Simulation summary

1. Bi2EuMg2 [P-3m1, #164], T = 300 K: r2SCAN+rVV10 third-order force as a percentage of the second-order force for classical thermal displacements 21, Γ_4ph as a percentage of Γ_total for heat-carrying phonons 23, 100 × κC/(κP + κC) 1
2. CaCu3Fe2O12Sb2 [Pn-3, #201], T = 600 K: r2SCAN+U third-order force as a percentage of the second-order force for classical thermal displacements 21, Γ_4ph as a percentage of Γ_total for heat-carrying phonons 10, 100 × κC/(κP + κC) 22
3. MoO4Zn [P21/c, #14], T = 300 K: r²SCAN third-order force as a percentage of the second-order force for classical thermal displacements 15, Γ_4ph as a percentage of Γ_total for heat-carrying phonons 21, 100 × κC/(κP + κC) 25
4. AlPt2 [Pnma, #62], T = 600 K: r²SCAN third-order force as a percentage of the second-order force for classical thermal displacements 27, Γ_4ph as a percentage of Γ_total for heat-carrying phonons 17, 100 × κC/(κP + κC) 18